monoclinic Ti<sub>9</sub>N (#12); DFT-PBE; unit cell volume (20 atoms) 321.4 Å³; volume per atom 16.07 Å³
trigonal Sn<sub>2</sub>PbSe<sub>3</sub> (#164); DFT-HSE06; volume of the unit cell 167.4 Å³; number of formula units Z 1